Computed values

Within r²SCAN, Ti5Mn (space group P4/mmm) is found to have a cell volume V (6 atoms) of 96.48 Å³. ordered Ta1.5Nb1.5B2 (space group Amm2) was studied in r²SCAN, where its cell volume V (20 atoms) equals 252.2 Å³. Within r2SCAN+rVV10, C8H6N6O5 (space group P-1) is found to have a cell volume V of 500.0 Å³ and a number of formula units Z of 2. Within GGA-PBEsol, Au3Sn2In (space group P-6m2) is found to have a cell volume V (Z = 1) of 132.2 Å³.